Calculated properties

Within r2SCANh, gurimite (Ba₃V₂O₈) is found to have a heat of formation of -3.16 eV/atom.
triclinic Cs₅Tl₂Br₁₂ [P1̄] was studied in r2SCAN+rVV10, where its heat of formation equals -1.28 eV/atom.